r2SCAN+U run on LiNiFeF6 (P42nm) finished: electron density-of-states effective mass = 17 m_e, effective density of states in the conduction band at 300 K = 1.7e+21 per cm³, E(next same-spin CB) − E(lowest CB) = 0.00 eV, energy offset to the CBM of the other spin channel = 2.09 eV, effective mass of holes = 27 m_e, hole density-of-states effective mass = 15 m_e
r2SCAN+U run on MgNiAl4O8 (R3m) finished: electron density-of-states effective mass = 0.40 m_e, effective density of states in the conduction band at 300 K = 6.3e+18 per cm³, E(next same-spin CB) − E(lowest CB) = 0.37 eV, effective mass of holes = 9.8 m_e, hole density-of-states effective mass = 22 m_e, NV (300 K) = 2.6e+21 per cm³
r2SCAN+rVV10 run on Bi2Se6TbTl3 (#12) finished: electron density-of-states effective mass = 0.29 m_e, effective density of states in the conduction band at 300 K = 3.9e+18 per cm³, CB1–CB2 separation = 0.78 eV, effective mass of holes = 0.80 m_e, hole density-of-states effective mass = 1.0 m_e, NV (300 K) = 2.5e+19 per cm³
r2SCAN+U run on F2HgNi (#43) finished: electron density-of-states effective mass = 3.8 m_e, effective density of states in the conduction band at 300 K = 1.9e+20 per cm³, E(next same-spin CB) − E(lowest CB) = 0.44 eV, effective mass of holes = 0.39 m_e, hole density-of-states effective mass = 0.40 m_e, NV (300 K) = 6.3e+18 per cm³
r2SCAN+rVV10 run on AgCeKS3 (#63) finished: electron density-of-states effective mass = 34 m_e, effective density of states in the conduction band at 300 K = 5e+21 per cm³, CB1–CB2 separation = 0.00 eV, effective mass of holes = 2.3 m_e, hole density-of-states effective mass = 5.0 m_e, NV (300 K) = 2.8e+20 per cm³
r²SCAN run on EuB2S4 (P21/c) finished: electron density-of-states effective mass = 0.97 m_e, effective density of states in the conduction band at 300 K = 2.4e+19 per cm³, E(next same-spin CB) − E(lowest CB) = 0.00 eV, energy offset to the CBM of the other spin channel = 0.14 eV, hole density-of-states effective mass = 34 m_e, NV (300 K) = 4.9e+21 per cm³
r²SCAN run on Zr2ON2 (P1) finished: electron density-of-states effective mass = 0.72 m_e, effective density of states in the conduction band at 300 K = 1.5e+19 per cm³, CB1–CB2 separation = 0.67 eV, effective mass of holes = 2.3 m_e, hole density-of-states effective mass = 3.8 m_e, NV (300 K) = 1.9e+20 per cm³
r2SCAN+U+rVV10 run on AgBr6Tl2V (#2) finished: electron density-of-states effective mass = 8.5 m_e, effective density of states in the conduction band at 300 K = 6.2e+20 per cm³, E(next same-spin CB) − E(lowest CB) = 0.79 eV, effective mass of holes = 5.3 m_e, hole density-of-states effective mass = 8.1 m_e, NV (300 K) = 5.8e+20 per cm³
r²SCAN run on O6Ta2Zn (#44) finished: electron density-of-states effective mass = 1.4 m_e, effective density of states in the conduction band at 300 K = 4.4e+19 per cm³, CB1–CB2 separation = 0.25 eV, effective mass of holes = 2.2 m_e, hole density-of-states effective mass = 3.6 m_e, NV (300 K) = 1.7e+20 per cm³
r2SCAN+rVV10 run on AsBiMg2Rb2 (#99) finished: electron density-of-states effective mass = 0.13 m_e, effective density of states in the conduction band at 300 K = 1.2e+18 per cm³, CB1–CB2 separation = 0.54 eV, effective mass of holes = 0.57 m_e, hole density-of-states effective mass = 2.1 m_e, NV (300 K) = 7.7e+19 per cm³
r2SCAN+rVV10 run on C16H10F4O2S2 (#15) finished: electron density-of-states effective mass = 8.1 m_e, effective density of states in the conduction band at 300 K = 5.8e+20 per cm³, CB1–CB2 separation = 0.00 eV, effective mass of holes = 4.0 m_e, hole density-of-states effective mass = 9.1 m_e, NV (300 K) = 6.8e+20 per cm³
r2SCAN+rVV10 run on C11H20N2O (#4) finished: electron density-of-states effective mass = 2.0 m_e, effective density of states in the conduction band at 300 K = 6.9e+19 per cm³, CB1–CB2 separation = 0.32 eV, effective mass of holes = 25 m_e, hole density-of-states effective mass = 17 m_e, NV (300 K) = 1.8e+21 per cm³
r2SCAN+rVV10 run on cattiite (Mg3(PO4)2·22H2O) finished: electron density-of-states effective mass = 0.51 m_e, effective density of states in the conduction band at 300 K = 9.2e+18 per cm³, CB1–CB2 separation = 0.50 eV, hole density-of-states effective mass = 23 m_e, NV (300 K) = 2.8e+21 per cm³, energy offset between the first and second valence bands = 0.00 eV
r2SCAN+rVV10 run on C11H11NO4 (#4) finished: electron density-of-states effective mass = 3.9 m_e, effective density of states in the conduction band at 300 K = 1.9e+20 per cm³, CB1–CB2 separation = 0.18 eV, effective mass of holes = 10 m_e, hole density-of-states effective mass = 6.2 m_e, NV (300 K) = 3.9e+20 per cm³
r2SCAN+rVV10 run on AgBr5K4 (#79) finished: electron density-of-states effective mass = 0.41 m_e, effective density of states in the conduction band at 300 K = 6.7e+18 per cm³, CB1–CB2 separation = 2.40 eV, effective mass of holes = 2.3 m_e, hole density-of-states effective mass = 8.2 m_e, NV (300 K) = 5.9e+20 per cm³
r²SCAN run on BiHfO6Zr (#35) finished: electron density-of-states effective mass = 1.2 m_e, effective density of states in the conduction band at 300 K = 3.1e+19 per cm³, CB1–CB2 separation = 3.26 eV, effective mass of holes = 0.95 m_e, hole density-of-states effective mass = 3.0 m_e, NV (300 K) = 1.3e+20 per cm³